DFT results

Na$_{2}$LaSbTe$_{2}$S$_{2}$ [P2/m, #10] by PET-OMAD-S (machine-learned potential) => unit cell volume (8 atoms) 228.6 Å³, volume per atom 28.58 Å³
TaPt3 [Fm-3m] by r²SCAN+SOC => unit cell volume (Z = 4) 254.3 Å³
ThO [Fm-3m] by GGA-PBE => unit cell volume (Z = 4) 132.5 Å³
ScAl$_{5}$N$_{6}$ [P31m, #157] by PET-OMAD-S+D3(BJ) (machine-learned potential) => unit cell volume (Z = 1) 129.5 Å³
3R-MoSSe [R3m, #160] by rev-vdW-DF2 => unit cell volume (hexagonal axes) 173.2 Å³, number of formula units Z 3
Sb$_{2}$Te$_{5}$ [Fdd2, #43] by optPBE-vdW (remark: doubtful: it relaxed to a cell whose proportions differ from the given one's by over 8%) => unit cell volume (56 atoms) 2332 Å³
Sr3ZnO4 [Amm2] by MACE-MPA-0 (machine-learned potential) => unit cell volume 323.9 Å³, number of formula units Z 2
CdZnSe$_{2}$ [R3m, #160] by GGA-PBE => unit cell volume (hexagonal axes) 317.6 Å³, number of formula units Z 3, volume per atom 26.46 Å³